Simulation summary

formula, space group, theory, result
AlN2Sc, No. 166, DFT-LDA, V/N 9.5 Å^3/atom
H6MnSrY, No. 129, GGA-PBE, enthalpy of formation -0.52 eV atom⁻¹
Br8CaSr3, No. 221, r²SCAN, high-frequency dielectric constant 3.19
Cl5MnRb2, No. 123, r²SCAN, theoretical density 2.74 g/cm³; decomposition energy (negative if stable) 1 meV/atom; cohesive energy 3.27 eV atom⁻¹